First-principles data

r²SCAN gives orthorhombic CaRu2O6 in Pnma, orthorhombic a total spin moment of 0.00 μB per formula unit.

r²SCAN gives Li3Ta3Pd2Pt4 in Cm a total spin moment of 0.00 μB per formula unit.

PBEsol predicts that trigonal RhNi2Fe3 in P3m1, trigonal (remark: another spin order may be lower) has a total spin moment of 10.33 μB per formula unit.

r2SCAN+rVV10 predicts that Mn5Co3Si2 in I41md has a total spin moment of 0.00 μB per formula unit.

PBEsol+SOC gives trigonal PdNi2 in P-3m1, trigonal a total spin moment of 1.67 μB per formula unit.

r²SCAN gives Ti7Pt2C6 in P-3m1 a total spin moment of 0.00 μB per formula unit.

r2SCAN+D4 predicts that monoclinic IrBi4TeI in C2/m, monoclinic has a total spin moment of 0.00 μB per formula unit.

PBE gives hexagonal aluminium orthovanadate in P6422, hexagonal a total spin moment of 0.00 μB per formula unit.

r2SCAN+rVV10 predicts that rhombohedral Si3Te4 in R-3m, rhombohedral has a total spin moment of 0.00 μB per formula unit.

LDA predicts that tetragonal ScMnCo2C in P4/mmm, tetragonal (remark: other calculations of this phase find no net moment) has a total spin moment of 1.83 μB per formula unit.

PBE predicts that RbKDy2S4 in C2/m (remark: another spin order may be lower) has a total spin moment of 10.0 μB per formula unit.

r²SCAN predicts that hexagonal SrCuBi in P63/mmc, hexagonal has a total spin moment of 0.00 μB per formula unit.

r2SCAN+rVV10 predicts that GeSbSe4 in Imm2 has a total spin moment of 0.00 μB per formula unit.

r²SCAN predicts that Au2Bi3 in P63/mmc has a total spin moment of 0.00 μB per formula unit.

r²SCAN gives cubic InRuF4 in P-43m, cubic (remark: another spin order may be lower) a total spin moment of 3.5 μB per formula unit.

r²SCAN gives orthorhombic Ba3Ag4Sn4 in Immm, orthorhombic a total spin moment of 0.00 μB per formula unit.

r²SCAN predicts that monoclinic Fe3Pd2Au in C2/m, monoclinic has a total spin moment of 9.89 μB per formula unit.

HSE06 predicts that cubic FeAu7 in Fm-3m, cubic (remark: not the ground state) has a total spin moment of 3.54 μB per formula unit.

PBE predicts that orthorhombic DyNiGe in Pnma, orthorhombic (remark: 4f moments left out) has a total spin moment of 0.00 μB per formula unit.

r2SCAN+D4 gives monoclinic AcAsS in P21/m, monoclinic a total spin moment of 0.00 μB per formula unit.

r²SCAN gives hexagonal Ba5GeN2 in P-62c, hexagonal a total spin moment of 0.00 μB per formula unit.

r²SCAN predicts that Mn3Cu in Pm-3m has a total spin moment of 0.00 μB per formula unit.

r²SCAN gives cubic MnFeRhGe in F-43m, cubic (remark: another spin order may be lower) a total spin moment of 4.21 μB per formula unit.

r²SCAN predicts that cubic Tm2MgO4 in Fd-3m, cubic (remark: 4f moments left out) has a total spin moment of 0.00 μB per formula unit.

r²SCAN predicts that tetragonal LuMn4Al8 in I4/mmm, tetragonal has a total spin moment of 0.00 μB per formula unit.

r2SCAN+rVV10 predicts that orthorhombic ZnAl4S7 in Pmn21, orthorhombic has a total spin moment of 0.00 μB per formula unit.

r2SCAN+rVV10 predicts that orthorhombic LiGdBi in Pnma, orthorhombic has a total spin moment of 8.00 μB per formula unit.

r²SCAN predicts that monoclinic Cs4Cu3F10 in C2, monoclinic has a total spin moment of 3.00 μB per formula unit.

PBEsol gives tetragonal MgPdCd in P4/nmm, tetragonal a total spin moment of 0.00 μB per formula unit.

r²SCAN predicts that Y5Ga2Ge2 in Cmce has a total spin moment of 0.00 μB per formula unit.

AM05 predicts that A15 Nb3Ir has a total spin moment of 0.00 μB per formula unit.

r²SCAN predicts that trigonal TlCu3Se2 in P-3m1, trigonal has a total spin moment of 0.00 μB per formula unit.